Computed values

[r2SCAN+rVV10] germanane (GeH) (P-3m1): conventional cell volume (Z = 2) = 68.02 Å³
[r²SCAN] HfRh₃B (Pm-3m): conventional cell volume (Z = 1) = 68.75 Å³
[r²SCAN] Ga2AlPBi2 (I-4m2): conventional cell volume = 332.3 Å³, number of formula units Z = 2, volume per atom = 27.69 Å³
[r²SCAN] InGaO3 (R3c): conventional cell volume (hexagonal axes) = 329.7 Å³, number of formula units Z = 6, volume per atom = 10.99 Å³
[r²SCAN] CaZrN2 (R-3m): conventional cell volume (hexagonal axes, Z = 3) = 159.4 Å³, volume per atom = 13.28 Å³
[GAM] TiGeSi (Fdd2): conventional cell volume (Z = 8) = 329.6 Å³
[r²SCAN] RbK₂TlBr₄ (P2/m): conventional cell volume = 301.6 Å³, number of atoms in the cell = 8
[r2SCAN+rVV10] Cr₂CClF (P2/m): conventional cell volume (10 atoms) = 128.2 Å³, volume per atom = 12.82 Å³
[r²SCAN] Nb3WC4 (Fmm2): conventional cell volume = 360.9 Å³, number of formula units Z = 4, volume per atom = 11.28 Å³
[PET-OMat-S (machine-learned potential)] ZrCoSi₃ (Cmmm): conventional cell volume (20 atoms) = 301.0 Å³
[r²SCAN] Zr₂CO (R-3m): conventional cell volume (hexagonal axes, Z = 3) = 151.9 Å³, volume per atom = 12.66 Å³
[PBE] C49 HfSi2 (Cmcm): conventional cell volume (Z = 4) = 196.7 Å³
[r²SCAN] HfAl3Si (Cmcm): conventional cell volume (160 atoms) = 2782 Å³
[BEEF-vdW] Hf₂WPt (Cmmm): conventional cell volume = 147.6 Å³, number of atoms in the cell = 8, volume per atom = 18.45 Å³
[PBE+U] AgPbCr₂F₉ (C2/c): conventional cell volume (52 atoms) = 733.7 Å³, volume per atom = 14.11 Å³
[HSE06] CMn2 (P-3m1): conventional cell volume (3 atoms) = 33.21 Å³
[PBEsol] In₂ScAl₂N₅ (R3m): conventional cell volume (hexagonal axes) = 395.0 Å³, number of formula units Z = 3
[PBEsol] Mg3AlN3 (P63/mmc): conventional cell volume (14 atoms) = 191.9 Å³
[PBEsol] Pb6S5Se (P-3m1): conventional cell volume = 313.5 Å³, number of atoms in the cell = 12
[PBEsol] La₃Ga₄ (Immm): conventional cell volume = 352.2 Å³, number of atoms in the cell = 14
[r2SCAN+U+rVV10] Mn₇Sb₁₀O₁₈Br₈ (P-1): conventional cell volume (Z = 1) = 831.6 Å³
[PBE] MgSnC₂N₄ (C2/m): conventional cell volume (16 atoms) = 218.9 Å³, volume per atom = 13.68 Å³
[MACE-MPA-0 (machine-learned potential)] LiIn3 (Pm-3m): conventional cell volume = 95.32 Å³, number of formula units Z = 1
[r²SCAN] TcCo₂B (Cmcm): conventional cell volume = 162.2 Å³, number of atoms in the cell = 16
[PBEsol] LuAlZr2O7 (Imma): conventional cell volume = 522.0 Å³, number of atoms in the cell = 44, volume per atom = 11.86 Å³
[rMS-RPBEl] chromatite (CaCrO₄): conventional cell volume (24 atoms) = 352.9 Å³
[PBE] ordered Sb₂S₁.₅Te₁.₅ (Immm): conventional cell volume = 559.0 Å³, number of atoms in the cell = 20, volume per atom = 27.95 Å³
[r²SCAN] FeRhGe₂ (Pmc2₁): conventional cell volume = 118.6 Å³, number of formula units Z = 2, volume per atom = 14.82 Å³
[PBEsol] VMoGe₄ (C2/m): conventional cell volume = 174.7 Å³, number of formula units Z = 2, volume per atom = 14.56 Å³
[PBEsol] Ti₂CN (P6₃/mmc): conventional cell volume = 78.69 Å³, number of formula units Z = 2
[r²SCAN] Pb7S3SeTe3 (R3m): conventional cell volume (hexagonal axes, 42 atoms) = 1276 Å³
[CHGNet 0.3.0 (machine-learned potential)] SrZrO₃ (Imma): conventional cell volume (Z = 4) = 288.0 Å³